Computed values

Calculations on WOCl3 [P42nm] with PBE yield a magnetization M of 0.0 Bohr magnetons per atom.